Compound & Symmetry & Functional & Result \\
\hline
CdPuO$_{2}$(TeO$_{3}$)$_{2}$ & C2/m & HSE06 & theoretical single-layer band gap 3.20 eV \\
PSeCl & P3m1 & LDA & formation energy -0.33 eV/atom \\
V$_{2}$Co$_{3}$Si & P6$_{3}$/mmc & r2SCAN & interband ε$_{2}$ averaged over 800–2500 nm 44 \\
La$_{2}$RhGa$_{3}$ & Cm & r2SCAN & 11 component of the elastic stiffness tensor in Voigt notation 84.8 GPa; 12 component of the elastic stiffness tensor in Voigt notation 61.1 GPa; 13 component of the elastic stiffness tensor in Voigt notation 47.7 GPa; 22 component of the elastic stiffness tensor in Voigt notation 130 GPa; 23 component of the elastic stiffness tensor in Voigt notation 61.9 GPa; 33 component of the elastic stiffness tensor in Voigt notation 112 GPa \\
Ra$_{2}$PuAmO$_{6}$ & Fm$\bar{3}$m & r²SCAN shifted to the HSE06 gap & static index of refraction (electronic only) 3.09; ion-clamped dielectric constant 9.57; photon energy hν at the 1 per micron onset of direct absorption 1.47 eV; theoretical absorption onset relative to the band gap 0.19 eV; photon energy hν at the 10 per micron onset of direct absorption 1.54 eV \\
BiB$_{4}$O$_{6}$(OH)$_{3}$ & P$\bar{1}$ & r²SCAN+rVV10 & electron effective mass at 17° from the a axis 1.2 m_e; electron effective mass along a direction 20° from [111] 1.8 m_e; electron effective mass along a direction 10° from [1$\bar{1}$1] 2.3 m_e \\
Sc$_{4}$AlGe$_{7}$ & I$\bar{4}$m2 & r2SCAN & optical absorption per unit volume of a small spherical particle in water between 400 and 700 nm 14 μm²/μm³; optical absorption per unit volume of a small spherical particle in water between 700 and 1350 nm 5.1 μm²/μm³ \\
CsRbAuAs & P21/m & r²SCAN+rVV10 & electron density-of-states effective mass 0.40 m_e; effective density of states for electrons at room temperature 6.2e+18 cm⁻³; energy difference between the first and second conduction bands 0.72 eV; effective mass of holes 1.8 m_e; hole density-of-states effective mass 1.7 m_e; effective density of states at the valence band edge at room temperature 5.5e+19 cm⁻³ \\